| crystal | space group | functional | result |
|---|---|---|---|
| NbTaLa₂S₈ | C2 | MS1 | volume of the unit cell 570.7 Å³; number of formula units Z 2; volume per atom 23.78 Å³ |
| YIrO4 | P21/c | r2SCAN meta-GGA | volume of the unit cell 290.9 Å³; number of atoms in the cell 24 |